First-principles data

| Crystal | Space group | Functional | Mean Bader atomic volume of rubidium [Å³] | Mean Bader atomic volume of potassium [Å³] | Mean Bader atomic volume of cobalt [Å³] | Mean Bader atomic volume of bromine [Å³] |
|---|---|---|---|---|---|---|
| RbKCoBr₄ | P2₁/m, monoclinic | r2SCAN+U+rVV10 | 29.1 | 21.8 | 13.7 | 41.6 |